DFT results

compound & space group & functional & result \\
\hline
HfZr & P-6m2, #187 & PET-OMAD-S (machine-learned potential) & unit cell volume 44.14 Å³; number of formula units Z 1 \\
TlO & I4/mmm, #139 & r²SCAN & volume of the conventional unit cell 162.3 Å³; number of atoms in the cell 8 \\
Sr$_{2}$Mg$_{2}$HfScPd$_{4}$ & C222, #21 & PET-OMat-S (machine-learned potential) & volume of the conventional unit cell (20 atoms) 467.1 Å³ \\
ordered Mg$_{0.5}$Hg$_{0.5}$Te & R3m, #160 & r²SCAN & conventional cell volume (hexagonal axes, 12 atoms) 415.3 Å³ \\
SnSSe & P2$_{1}$/m, #11 & PBE+D3(BJ) & cell volume V 143.9 Å³; number of atoms in the cell 6; volume per atom 23.99 Å³ \\
Pt$_{3}$Ni$_{2}$Au & P4/mmm, #123 & AM05 & unit cell volume (Z = 1) 82.73 Å³; volume per atom 13.79 Å³ \\
hexagonal YAlO3 & P63/mmc & GGA-PBE & cell volume (10 atoms) 119.8 Å³ \\
ThGa & R-3m, #166 & GGA-PBEsol & conventional cell volume (hexagonal axes) 158.9 Å³; number of atoms in the cell 6; volume per atom 26.48 Å³ \\
Ge$_{8}$SiC & Imm2, #44 & PET-OMAD-S (machine-learned potential) & cell volume (20 atoms) 399.1 Å³; volume per atom 19.95 Å³ \\
Co$_{2}$GaAl & P4/mmm, #123 & r²SCAN & volume of the unit cell 46.00 Å³; number of formula units Z 1 \\
Lu$_{3}$NbO$_{7}$ & Cmcm, #63 & MACE-MPA-0 (machine-learned potential) & conventional cell volume 559.8 Å³; number of atoms in the cell 44; volume per atom 12.72 Å³ \\
Na$_{2}$InScS$_{4}$ & P-3m1, #164 & r²SCAN-L & unit cell volume 164.8 Å³; number of atoms in the cell 8 \\